PBE+D3(BJ) predicts that monoclinic NbSnSe2S2 (#10) has a volume of the unit cell of 135.3 Å³ and a number of formula units Z of 1.
PBE gives Ba2NaRuO6 (Fm-3m) a volume of the conventional unit cell of 577.3 Å³, a number of formula units Z of 4 and a volume per atom of 14.43 Å³.
vdW-DF2 gives monoclinic MgSnN2 (magnesium tin nitride) (#8) a conventional cell volume of 240.2 Å³ and a number of atoms in the cell of 16.
r2SCAN gives hexagonal VRe6B3 (#186) a volume of the unit cell of 234.6 Å³ and a number of formula units Z of 2.
rSCAN gives orthorhombic BaSrRu2O6 (#44) a unit cell volume of 251.1 Å³ and a number of formula units Z of 2.
EAM (force field) predicts that orthorhombic Co5Ni7 (#65) has a cell volume V of 264.1 Å³ and a number of atoms in the cell of 24.
MS-B86bl gives trigonal CuAuAg7 (#149) a unit cell volume (Z = 1) of 149.0 Å³ and a volume per atom of 16.55 Å³.
r2SCAN gives orthorhombic MoW3N2 (#25) a volume of the conventional unit cell of 72.26 Å³ and a number of formula units Z of 1.
HSE06 gives tetragonal Ag2CuSbS4 (#82) a cell volume of 364.6 Å³, a number of formula units Z of 2 and a volume per atom of 22.79 Å³.
PBEsol predicts that SnGeO4 (Pnc2) has a unit cell volume of 126.9 Å³, a number of atoms in the cell of 12 and a volume per atom of 10.58 Å³.
r2SCAN predicts that Sc2Pd6Al (R-3m) has a unit cell volume (hexagonal axes) of 450.9 Å³, a number of formula units Z of 3 and a volume per atom of 16.70 Å³.
r2SCAN gives tetragonal MnPd2PtNi4 (#123) a volume of the unit cell (Z = 1) of 102.4 Å³.
r2SCAN gives La3CmO4Cl4 (Pmm2) a unit cell volume (12 atoms) of 231.1 Å³.
PBEsol predicts that trigonal Al2B (#164) has a conventional cell volume of 75.96 Å³ and a number of atoms in the cell of 6.
r2SCAN+D4 predicts that NH4H2PBr2 (P21/m) has a unit cell volume (20 atoms) of 330.0 Å³.
r2SCAN predicts that tetragonal YCuZnGa2 (#107) has a unit cell volume (Z = 2) of 174.1 Å³.